At the r2SCAN meta-GGA level, Na2PdH6 in Fm-3m shows a mean Bader charge on sodium atoms of 0.87 e, a mean Bader charge on palladium atoms of 0.07 e and a mean Bader charge on hydrogen atoms of -0.30 e. According to r2SCAN meta-GGA, Ba<sub>3</sub>TaNb<sub>4</sub>O<sub>15</sub> in P4/mbm, no. 127 has a mean Bader charge on barium atoms of 1.63 e, a mean Bader charge on tantalum atoms of 3.04 e, a mean Bader charge on niobium atoms of 2.81 e and a mean Bader charge on oxygen atoms of -1.28 e. According to r2SCAN+rVV10, C<sub>5</sub>H<sub>10</sub>Cl<sub>3</sub>MoO<sub>2</sub> in P-1, no. 2 has a mean Bader charge on molybdenum atoms of 2.29 e, a mean Bader charge on hydrogen atoms of 0.05 e, a mean Bader charge on carbon atoms of 0.17 e, a mean Bader charge on oxygen atoms of -0.96 e and a mean Bader charge on chlorine atoms of -0.56 e. According to r2SCAN meta-GGA, MgZnAl in Imma, no. 74 has a mean Bader charge on magnesium atoms of 1.55 e, a mean Bader charge on zinc atoms of -1.22 e and a mean Bader charge on aluminum atoms of -0.33 e. At the r2SCAN+rVV10 level, NaSr2BiO in P4/mmm shows a mean Bader charge on sodium atoms of 0.82 e, a mean Bader charge on strontium atoms of 1.40 e, a mean Bader charge on bismuth atoms of -2.05 e and a mean Bader charge on oxygen atoms of -1.57 e. According to r2SCAN+rVV10, HgAu<sub>2</sub>Te<sub>2</sub> in C2/m, no. 12 has a mean Bader charge on mercury atoms of 0.19 e, a mean Bader charge on gold atoms of -0.23 e and a mean Bader charge on tellurium atoms of 0.14 e. At the r2SCAN meta-GGA level, K<sub>3</sub>Cu<sub>8</sub>Se<sub>6</sub> in C2/m, no. 12 shows a mean Bader charge on potassium atoms of 0.81 e, a mean Bader charge on copper atoms of 0.33 e and a mean Bader charge on selenium atoms of -0.85 e. At the r2SCAN meta-GGA level, MgNbNi<sub>4</sub> in F-43m, no. 216 shows a mean Bader charge on magnesium atoms of 1.58 e, a mean Bader charge on niobium atoms of 1.00 e and a mean Bader charge on nickel atoms of -0.65 e.